Simulation summary

* BaSi4O9 [P321], Al on the Si site, site 1a at 0 0 0: r2SCAN with HSE06 band edges (0/-1) thermodynamic transition level above the valence band edge 1.61 eV, (0/-1) thermodynamic transition level below the conduction band edge 4.85 eV
* PdPtGa2 [P21]: r²SCAN shortest Pt–Ga distance 2.55 Å, shortest Pd–Ga distance 2.56 Å
* CoP2 (cobalt diphosphide) [P21/c], self-trapped electron polaron: r²SCAN (remark: no self-trapped carrier was found) energy gain upon self-trapping 0.00 eV
* KLuO2 [P63/mmc]: PBEsol second-order elastic constant C13 35.61 GPa, second-order elastic constant C33 167.4 GPa, second-order elastic constant C44 35.51 GPa, VRH Poisson's ratio 0.248, longitudinal sound velocity vl (polycrystalline) 4.984 km s⁻¹, transverse sound velocity vt of the polycrystalline aggregate 2.884 km s⁻¹
* Sc2NiIr [Fm-3m]: r²SCAN mean atomic volume 16.2 Å3/atom
* KLi2Br3 [Immm]: r2SCAN+rVV10 electron effective mass 0.38 m0
* NbNiB3 [Cmcm]: r²SCAN free-carrier plasma energy without interband screening 3.87 eV, lowest unscreened intraband plasma energy over electric-field directions 3.49 eV, lowest plasmon excitation energy 23.51 eV, solar absorptivity of the opaque material 42 %, light transmittance τv of a 10 nm layer 19 %, width of the hyperbolic region 0.00 eV
* Cu3ZrO5 [P-1]: r²SCAN maximum local magnetic moment 0.60 μ_B, saturation magnetisation μ_0M_s 0.00 T, energy by which FM order is favored over the best competing order -40 meV per magnetic atom
* PbDy4Te3 [Cmmm], (201) slab: RPBE adsorption energy of atomic nitrogen at the GGA-RPBE level -0.08 eV
* RbNaO [P4/nmm], (100) slab, top layer RbNaO, then RbNaO: r²SCAN calculated Eg,surf 1.61 eV
* La3WO6Cl3 [P63/m], at 300 K: r²SCAN frequency ω at which the normalized cumulative κL reaches 50% 51 cm-1, frequency ω at which the normalized cumulative κL reaches 90% 230 cm-1
* Cs2Pt3Se4 [Fmmm]: r2SCAN+rVV10 conduction-band density-of-states effective mass 2.4 m0, effective DOS Nc (T = 300 K) 9.5e+19 cm^-3, energy separation between the two lowest conduction bands 0.30 eV, effective mass of holes 0.93 m0, hole density-of-states effective mass 0.93 m0, effective density of states in the valence band at 300 K 2.2e+19 cm^-3
* Li4Pt3O8 [R-3m]: r²SCAN electron effective mass in the ab plane 1.2 m0, electron effective mass along the c axis 1.4 m0
* TiPt9Zn2 [P4/mmm]: r²SCAN CIELAB lightness L* 86, redness (a*) -3, CIE 1976 b* coordinate 4, chroma in the CIE L*a*b* colour space 5
* Au3Ag4 [Immm]: EAM (force field) frequency of the lowest Γ-point optical mode (negative values denote imaginary frequencies) 34.82 cm-1
* Mg4Rh3Au [R-3m]: r²SCAN compression modulus 122 GPa
* CrMnSb2 [P-3m1]: r²SCAN modulus of rigidity (G) 37 GPa, Young's modulus of elasticity 93 GPa
* Mg2(PO4)Cl [Pna21]: r²SCAN (remark: signs depend on the cell's orientation) e15 -0.21 C/m², e24 -0.56 C/m², e31 -0.58 C/m², e32 -0.52 C/m², e33 0.21 C/m²
* Ti2CrRh [P4/mmm]: r2SCAN+SOC Ti orbital moment for magnetization along the c axis -0.009 μ_B, Rh orbital moment for magnetization along the c axis 0.008 μ_B, orbital moment of Ti for a-axis magnetisation -0.004 μ_B, orbital moment of Rh for a-axis magnetisation 0.008 μ_B
* CsVCl3 (cesium trichlorovanadate(II)) [P63/mmc], at 300 K: r2SCAN+U+rVV10 lattice contribution to the thermal conductivity 1.9 W/m-K, isotopically pure lattice thermal conductivity 1.9 W/m-K, lattice thermal conductivity κL for 100 nm grains 1.7 W/m-K, phonon thermal diffusivity 1.3 mm²/s, volumetric heat capacity at constant volume 1.46 MJ/(m³ K), anharmonic phonon line width in % of frequency (heat-capacity-weighted average) 2.7
* Y6PdAu5 [Cmmm]: r²SCAN DOS(EF) (with SOC) 0.50 per eV per atom
* HfZrPt4Al2 [P-6m2]: r²SCAN DOS(EF) (with SOC) 0.45 per eV per atom, cohesion energy calculated with SO coupling 6.15 eV/atom
* MgSnP2O7 [P21/c]: HSE06 calculated band gap 4.76 eV
* LiHg2BSe4 [I-4], +3% biaxial strain in the (001) plane: PBEsol frequency of the lowest Γ-point optical mode (negative values denote imaginary frequencies) 27.84 cm-1
* La36W5AsO72 [P-1]: r²SCAN (remark: the magnetic order is undecided) maximum local magnetic moment 0.20 μ_B, saturation magnetisation μ_0M_s 0.01 T
* Cd3TeO6 [R-3]: HSE06 calculated band gap 2.44 eV
* hexagonal dilithium peroxide: r2SCAN+rVV10 ρ_calc 2.42 g/cm³, energy above the convex hull of competing phases -45 meV per atom, cohesive energy 3.80 eV/atom [experimental value: density 2.31 g/cm³ (hexagonal, 298 K)]
* Ti3Co4Ge2Si2 [Immm]: r²SCAN electric field gradient (EFG) Vzz at cobalt nuclei -3.17 ×10²¹ V/m², quadrupole asymmetry parameter for cobalt 0.66, magnitude of the Co quadrupole coupling constant 32.2 MHz, highest NQR transition frequency for Co 6.59 MHz, electric field gradient (EFG) Vzz at germanium nuclei 7.78 ×10²¹ V/m², quadrupole asymmetry parameter for germanium 0.89
* FeAg2ZnO4 [P2/m], spins 120° spiral: AM05 net magnetization 0.00 μB/atom
* PuSi3 [P4/mmm]: r²SCAN ΔHf -0.35 eV/atom
* KrF2(101)/Ca3Ti2O7(100): r2SCAN+rVV10 interfacial work of separation 0.88 J m-2, minimum atom–atom distance between film and substrate 2.21 Å, interface dipole potential 3.05 eV
* Na2BaUF8 [P1]: r2SCAN+U saturation magnetisation μ_0M_s 0.12 T